First-principles data

* Ti₂GaB₂ (space group Cmmm): DFT-r2SCAN magnitude of CQ(Ga) 5.35 MHz, frequency of the uppermost Ga NQR line 2.96 MHz, electric field gradient (EFG) Vzz at boron nuclei 0.62 ×10²¹ V/m², EFG asymmetry parameter η at the B site 0.17, magnitude of CQ(B) 0.606 MHz, frequency of the uppermost B NQR line 0.305 MHz
* Ag₆AuSn (space group Pmm2): DFT-r2SCAN density of states at the Fermi energy including spin-orbit interaction 0.27 per eV per atom
* La4Zr3O12 (space group P1), Cl on O's site, site 1a at 0.66 0.49 0.18: r2SCAN with HSE06 band edges (+1/0) defect level above the top of the valence band 4.27 eV, (+1/0) defect level below the bottom of the conduction band 1.20 eV, (0/−1) defect level above the top of the valence band 4.73 eV, (0/−1) defect level below the bottom of the conduction band 0.75 eV
* Ce₃N₂Te₂ (space group C2/m): DFT-r2SCAN local magnetic moment on N -0.05 μ_B
* Zr6CO2 (space group P-31m): DFT-r2SCAN electric field gradient (EFG) Vzz at zirconium nuclei -7.61 ×10²¹ V/m², EFG asymmetry parameter η at the Zr site 0.10, magnitude of CQ(Zr) 32.4 MHz, frequency of the uppermost Zr NQR line 9.69 MHz, electric field gradient (EFG) Vzz at carbon nuclei 0.06 ×10²¹ V/m², EFG asymmetry parameter η at the C site 0.00
* K₂LiCoH₆ (space group P3̄m1): r2SCAN shifted to the HSE06 gap E_onset (direct absorption, α = 1/μm) 4.75 eV, calculated energy difference ΔE (absorption onset minus band gap) 0.23 eV, E_onset (direct absorption, α = 10/μm) 6.50 eV, 589 nm absorption coefficient due to k-conserving transitions 0.00 per μm, limiting efficiency of a 0.5-micrometre-thick solar cell based on the direct absorption spectrum 0.0 %
* Sc3RuSi3 (space group Pnma): DFT-r2SCAN 450 nm reflectance 45 %, 550 nm reflectance 47 %, 633 nm reflectance 50 %, 650 nm reflectance 50 %
* K3PuV2O8 (space group P-3m1): DFT-r2SCAN magnitude of the Pu spin magnetic moment with spin-orbit coupling 4.08 μ_B, total spin magnetization with SOC 4.85 μB per formula unit
* W₂ReC₃ (space group R32): Meep, on r2SCAN wire-grid polarizer extinction ratio at 365 nm 55.7 dB, wire-grid polarizer transmittance at 365 nm 59 %
* rocksalt scandium nitride (space group Fm3̄m), Scᵢ migration, ion charge: 3, path: the easiest: r2SCAN on a learned potential's paths Em 1.48 eV
* Hg₂Be₄S₃Se₃ (space group P3m1): DFT-r2SCAN (remark: without LO-TO splitting) ω_max(Γ) 645 cm^-1
* CoPt₃O₈ (space group R3̄m): r2SCAN+rVV10 magnitude of the Co spin magnetic moment with spin-orbit coupling 0.68 μ_B